orthorhombic SrSc2Se4 (space group Pnma, no. 62), (100) facet, top layer Sr, then Se, from the bulk band edges / r2SCAN+rVV10 / surface electron affinity (EA) 3.25 eV
rhombohedral CaZr(BO3)2 (space group R-3, no. 148) / HSE06 / calculated Eg (direct) 6.29 eV
trigonal In5BAs4Sb2 (space group P3m1, no. 156) / SG4 / cell volume per atom 27.7 Å^3/atom
monoclinic Sr4AsPCl2 (space group P2/m, no. 10) / HSE06 / calculated electronic band gap 2.02 eV
monoclinic Rb3LaCe2S6 (space group C2/m, no. 12) / r2SCAN+rVV10 / energy separation to the next valence band of the same spin 0.00 eV / energy distance to the opposite-spin VBM 2.07 eV
tetragonal RuNi2Pt2Pd (space group P4/mmm, no. 123), (001) biaxial strain, ε = +1% / PBEsol / total magnetic moment per atom 0.23 μB per atom
CaPt6Ga4 (space group P-6m2) / r2SCAN / main component Vzz of the EFG tensor at Ca -1.86 ×10²¹ V/m² / asymmetry parameter η of the Ca EFG tensor 0.00 / Ca NQCC (absolute value) 1.83 MHz / highest pure quadrupole resonance frequency of calcium 0.392 MHz
Sn4Ta4TeSe3 (space group I4mm), -2% biaxial strain in the (001) plane / rVV10 / cell volume per atom 23.6 Å^3/atom
amorphous As10Se76S14 / r2SCAN+rVV10 (remark: a learned potential made the glass; this method failed its lab check; its conductivities tend to be low) / κAF at room temperature 0.128 W/(m·K) / thermal diffusivity α at room temperature 0.0992 mm²/s
Pt3Au2 (space group P-3m1) / HISS / calculated electronic band gap 0.00 eV
Li2(OH)At (space group Pnma) / r2SCAN / main component Vzz of the EFG tensor at At 18.9 ×10²¹ V/m² / asymmetry parameter η of the At EFG tensor 0.13
hexagonal TaRu7 (space group P-6m2, no. 187), (10-10) facet, top layer 2 Ru, then TaRu / r2SCAN / E_vac − EF 4.65 eV
orthorhombic Ce3Au6Sn5 (space group Pmmn, no. 59) / r2SCAN / calculated band gap in the presence of spin-orbit coupling 0.00 eV
monoclinic AuBS2 (space group C2/c, no. 15) / r2SCAN+rVV10 / electron effective mass at 5° from [10−1] 0.88 m_e / effective electron mass in the b direction 1.7 m_e / electron effective mass at 14° from [101] 2.5 m_e
hexagonal TiSb (space group P63/mmc, no. 194) / r2SCAN / mean ε2 over 800–2500 nm (interband only, no Drude term) 34
trigonal Ni5Cu3In4 (space group P3m1, no. 156), In-site Sn (Sn(In)) (next to 3 Cu, 3 In and 8 Ni), substitution level 1/12 / r2SCAN / length of lattice vector a 4.258 angstrom / unit-cell parameter c 10.61 angstrom / doped-site bond distance d_avg, averaged over the 14 nearest neighbours 2.809 angstrom / atomic volume change ΔΩ/Ω0 0.093 %
film of layered antiperovskite Na4OI2 (001) on cubic BaSnO3 (100) / r2SCAN+rVV10 with HSE06 band edges / valence band discontinuity ΔEv (positive if higher in Na4OI2) 1.69 eV / conduction band discontinuity ΔEc (positive if higher in Na4OI2) 2.83 eV
tetragonal SrInN (space group P4/nmm, no. 129) / r2SCAN / shear modulus G 42 GPa / elastic modulus 103 GPa
monoclinic C11H12Cl4CuN2 (space group C2/c, no. 15) / r2SCAN+rVV10 / number of electrons in occupied 2p states per C atom 2.7 / DOS-weighted average of E − E_VBM over occupied C 2p states -5.52 eV / number of electrons in occupied 3p states per Cl atom 5.6 / DOS-weighted average of E − E_VBM over occupied Cl 3p states -1.52 eV
orthorhombic Ta2SiO7 (space group Cmmm, no. 65) / r2SCAN+rVV10 / cell volume per atom 11.4 Å^3/atom
tetragonal Ba2BeN2 (space group I4/mmm, no. 139) / r2SCAN (remark: doubtful) / total (electronic + ionic) dielectric constant 35.0
cubic CeV2Al20 (space group Fd-3m, no. 227) / r2SCAN / N_5d(EF) of Ce in states/(eV·Ce atom) 0.40 / N_4f(EF) of Ce in states/(eV·Ce atom) 1.87 / N_3d(EF) of V in states/(eV·V atom) 0.76 / N_3p(EF) of Al in states/(eV·Al atom) 0.17
MnTiVS4 (space group Cm) / r2SCAN / elastic stiffness C44 42.2 GPa / elastic stiffness C55 44.6 GPa / elastic stiffness C66 49.6 GPa / elastic stiffness C15 -2.0 GPa / elastic stiffness C25 2.7 GPa / elastic stiffness C35 9.8 GPa
a-Si0.95Ti0.05O1.22N0.52 / r2SCAN (remark: a learned potential made the glass) / calculated bandgap energy with band tails included 2.219 eV
BaSnF6 (space group R-3), at 300 K / r2SCAN / 100 × F_cubic/F_harmonic at classical thermal displacements 19 / four-phonon percentage of the total scattering rate of heat-carrying phonons 16 / coherence contribution to lattice thermal conductivity in percent 13
tetragonal RbGdSe4 (space group P4/nbm, no. 125) / r2SCAN+rVV10 / energy above the hull (EAH) 0.0 meV atom⁻¹ / cohesive energy per atom 4.01 eV/atom / mass per unit volume 5.51 g cm⁻³
trigonal HfZr2S6 (space group P-31m, no. 162) / HSE06+D3 / maximum zone-centre vibrational frequency of the computational cell 334.6 cm-1
orthorhombic Cu2Ga2Al (space group Pmmn, no. 59) / r2SCAN / number of electrons in occupied 3d states per Cu atom 9.7 / EF-referenced center of mass of the occupied Cu 3d partial DOS -4.37 eV / number of electrons in occupied 4s states per Ga atom 1.1 / EF-referenced center of mass of the occupied Ga 4s partial DOS -7.08 eV / number of electrons in occupied 4p states per Ga atom 2.4 / EF-referenced center of mass of the occupied Ga 4p partial DOS -4.17 eV
cubic Ne (space group Fm-3m, no. 225) / PBEsol / conduction-band effective mass 0.77 m_e [experiment: Ne (solid, Fm-3m): electron mass 0.5 m_e (from Wannier series of CH3I impurity, impurity exciton spectra)]
orthorhombic HoAuAl (space group Pnma, no. 62) / r2SCAN / total e–ph coupling constant 0.50 / share of the total EPC constant due to the three lowest-frequency phonon branches 21 % / superconducting transition temperature neglecting 4f magnetic moments 0.84 K / Tc (anisotropic gap, no 4f moments) 0.95 K / Tc (McMillan, no 4f moments) 0.98 K / Tc (Allen-Dynes, no 4f moments) 1.0 K
orthorhombic Sr2Ag4In5 (space group Fmmm, no. 69) / r2SCAN / Ag–In nearest-neighbor distance 2.79 angstrom / minimum In–In interatomic distance 3.00 angstrom / Sr–Ag nearest-neighbor distance 3.41 angstrom
CuIrTeO6 (space group C2/c) / r2SCAN+U / density of states at the Fermi level with spin-orbit coupling 0.37 per eV per atom